## Sc2Pt2GeSi3 [Cm]
r2SCAN results
first-neighbor distance r(Ge–Si): 2.45 angstrom
first-neighbor distance r(Pt–Si): 2.46 angstrom
first-neighbor distance r(Sc–Si): 2.73 angstrom

## Tl$_{3}$Sb$_{2}$AsTe$_{6}$ [C2/m]
r²SCAN+rVV10 results
first-neighbor distance r(As–Te): 2.93 angstrom
first-neighbor distance r(Sb–Te): 3.07 angstrom
first-neighbor distance r(Tl–Te): 3.33 angstrom

## Sr2SnGeTe4 [P2/m]
r²SCAN+rVV10 results
first-neighbor distance r(Ge–Te): 3.09 angstrom
first-neighbor distance r(Sn–Te): 3.17 angstrom
first-neighbor distance r(Sr–Te): 3.27 angstrom

## CrTa$_{2}$O$_{5}$N [Pmn2$_{1}$]
r²SCAN+U results
first-neighbor distance r(Ta–N): 1.93 angstrom
first-neighbor distance r(Ta–O): 1.97 angstrom
first-neighbor distance r(Cr–N): 2.00 angstrom

## potassium nickel oxide (K$_{3}$Ni$_{2}$O$_{4}$) [P2$_{1}$/m]
r²SCAN+U results
first-neighbor distance r(Ni–O): 1.79 angstrom
first-neighbor distance r(K–O): 2.60 angstrom

## intermetallic CrNi$_{7}$ [P-6m2]
r2SCAN results
nearest-neighbour Ni–Ni distance: 2.42 angstrom
first-neighbor distance r(Cr–Ni): 2.49 angstrom

## NaCeTe2 [R-3m]
r²SCAN+rVV10 results
first-neighbor distance r(Ce–Te): 3.20 angstrom
first-neighbor distance r(Na–Te): 3.25 angstrom

## intermetallic Ba$_{5}$PdAu$_{4}$ [P4/mmm]
r2SCAN results
first-neighbor distance r(Ba–Pd): 3.37 angstrom
first-neighbor distance r(Ba–Au): 3.43 angstrom

## intermetallic Rh$_{4}$Ga$_{21}$ [Cmce]
r2SCAN results
first-neighbor distance r(Rh–Ga): 2.40 angstrom
nearest-neighbour Ga–Ga distance: 2.58 angstrom

## nickel manganese telluride (Ni$_{2}$MnTe$_{3}$) [P2$_{1}$/m]
r²SCAN+rVV10 results
first-neighbor distance r(Ni–Te): 2.50 angstrom
first-neighbor distance r(Ni–Mn): 2.68 angstrom

## silver zinc gallium telluride (AgZnGaTe$_{3}$) [Cm]
r²SCAN+rVV10 results
first-neighbor distance r(Ga–Te): 2.58 angstrom
first-neighbor distance r(Zn–Te): 2.60 angstrom
first-neighbor distance r(Ag–Te): 2.75 angstrom

## FeAsSe [P2$_{1}$]
r2SCAN results
first-neighbor distance r(Fe–As): 2.29 angstrom
first-neighbor distance r(Fe–Se): 2.29 angstrom

## Ga3ThBr7 (gallium thorium bromide) [Cm, no. 8]
r²SCAN+rVV10 results
first-neighbor distance r(Ga–Br): 2.73 angstrom
first-neighbor distance r(Th–Br): 2.88 angstrom

## magnesium vanadium rhodium boride (Mg$_{2}$VRh$_{5}$B$_{2}$) [P4/mbm]
r2SCAN results
first-neighbor distance r(Rh–B): 2.15 angstrom
first-neighbor distance r(V–Rh): 2.57 angstrom
first-neighbor distance r(Mg–B): 2.64 angstrom

## Y8SiP3Te4 [R-3m]
r²SCAN+rVV10 results
first-neighbor distance r(Y–P): 2.81 angstrom
first-neighbor distance r(Y–Si): 2.83 angstrom
first-neighbor distance r(Y–Te): 3.12 angstrom

## LaNpSn6 [P4/mmm]
r2SCAN results
first-neighbor distance r(Np–Sn): 3.31 angstrom
nearest-neighbour Sn–Sn distance: 3.31 angstrom
first-neighbor distance r(La–Sn): 3.37 angstrom